1. GdLuO3 (space group Pnma), (1 1 0) surface, top layer Gd (out of GdO), then O, O (out of GdO), O, 2 Lu, O, GdO, O, O, GdO and O: r2SCAN sphere-integrated magnetic moment of the topmost gadolinium atoms 6.76 Bohr magnetons
2. Hg-1212 (Hg1212), (1 0 3) surface, top layer O, then O and Ba: r2SCAN sphere-integrated magnetic moment of the topmost copper atoms 0.18 Bohr magnetons
3. U2Co2In (space group P4/mbm), (2 0 1) surface, top layer Co, then U: r2SCAN sphere-integrated magnetic moment of the topmost cobalt atoms 0.66 Bohr magnetons, sphere-integrated magnetic moment of the topmost uranium atoms 2.39 Bohr magnetons
4. VMo2S4 (space group C2/m), (20-1) surface, ending in S over S and Mo: r2SCAN sphere-integrated magnetic moment of the topmost molybdenum atoms 0.39 Bohr magnetons, sphere-integrated magnetic moment of the topmost vanadium atoms 2.12 Bohr magnetons